{"compound": "orthorhombic NaCN", "space_group": "Imm2", "experimental value": "NaCN (III): formation enthalpy -21.46 kcal/mol", "method": "DFT-HSE06", "formation energy [eV/atom]": -0.2}
{"compound": "3R-CaGe2", "method": "DFT (LDA)", "density of states within about 0.2 eV of the Fermi level [states/eV per atom]": 0.193, "mean Fermi velocity [10⁵ m/s]": 4.527}
{"compound": "rhombohedral barium scandium oxide Ba3Sc4O9", "space_group": "R-3m", "method": "DFT-r2SCAN", "density [g/cm³]": 5.30, "energy above competing phases [meV/atom]": -14, "cohesive energy [eV/atom]": 6.51}
{"compound": "monoclinic PdPtGe2Se2", "space_group": "P21", "method": "r2SCAN+rVV10", "net magnetic moment [μB/atom]": 0.0}
{"compound": "hexagonal hafnium zirconium rhodium nitride Hf2Zr3Rh3N", "space_group": "P63/mcm", "method": "a learned potential, quasi-harmonic to first order, on a structure that the potential relaxed and DFT didn't", "mean linear thermal expansion at 300 K by a learned potential [10⁻⁶/K]": 8.8, "mean linear thermal expansion from 300 to 1000 K by a learned potential [10⁻⁶/K]": 9.2, "mean Grüneisen parameter at 300 K by a learned potential": 2.03, "thermal pressure coefficient at 300 K by a learned potential [MPa/K]": 4.65, "thermal expansion along a at 300 K by a learned potential [10⁻⁶/K]": 6.0, "thermal expansion along b at 300 K by a learned potential [10⁻⁶/K]": 6.0}
{"compound": "hexagonal molybdenum bromide MoBr3", "space_group": "P63/mcm", "experimental value": "density 4.89 g/cm³ (hexagonal, 298 K)", "method": "r2SCAN+U", "density [g/cm³]": 4.26}
{"compound": "NaBiSe2", "space_group": "Fdd2", "method": "at 0 K, r2SCAN+rVV10", "largest clamped Pockels coefficient r [pm/V]": 71.78, "largest clamped n³r [pm/V]": 3874.2, "clamped n³r over the permittivity along the field in the best direction [pm/V]": 91.85}
{"compound": "cubic Lu-In compound LuIn3", "space_group": "Pm-3m", "method": "DFT-PBE", "density of states within about 0.2 eV of the Fermi level [states/eV per atom]": 0.423}
{"compound": "trigonal titanium sulfide TiS2", "space_group": "P-3m1", "method": "DFT-r2SCAN", "remark": "without LO-TO splitting", "highest zone-center phonon frequency [cm-1]": 374}
{"compound": "tetragonal calcium copper silicide CaCu2Si2", "space_group": "I4/mmm", "method": "DFT-PBEsol", "phonon-limited resistivity at 300 K [μΩ cm]": 8}
{"compound": "rhombohedral La", "space_group": "R-3m", "method": "DFT (LDA)", "formation energy [eV/atom]": 0.0}
{"compound": "rocksalt TiN", "system": "uniaxial strain ε = -1% along [111]", "method": "SevenNet-l3i5 (machine-learned potential)", "energy relative to the unstrained cell [meV/atom]": 0.984, "uniaxial stress, positive in tension [GPa]": -3.254}